First-principles data

## TaYBa<sub>2</sub>O<sub>6</sub> (P4/mmm)
r2SCAN results
volume of the unit cell: 152.5 Å³
number of formula units Z: 1

## BaMg2Sn (P4/nmm)
r2SCAN results
volume of the unit cell (16 atoms): 489.8 Å³

## La<sub>2</sub>C<sub>2</sub>N<sub>4</sub>ClF (Pm)
SCAN+rVV10 results
volume of the unit cell: 150.2 Å³
number of atoms in the cell: 10
volume per atom: 15.02 Å³

## AuCsS<sub>3</sub> (C2/m)
r2SCAN+rVV10 results
volume of the unit cell: 600.0 Å³
number of formula units Z: 4